Calculated properties

BrF3 in P212121; r2SCAN+D4; phonon frequency ω of the strongest Raman-active mode with ω > 50 cm⁻¹: 621 cm⁻¹; dS/dΩ of the strongest Raman line with ω > 50 cm⁻¹: 450.4 10⁻⁹ per cm and steradian; total Raman dS/dΩ (non-LO modes with ω > 50 cm⁻¹): 1643.5 10⁻⁹ per cm and steradian; area of the strongest Raman peak normalized to the total area above 50 cm⁻¹ (LO phonons omitted): 27 %; maximum zone-center phonon frequency without the nonanalytic correction: 624 cm⁻¹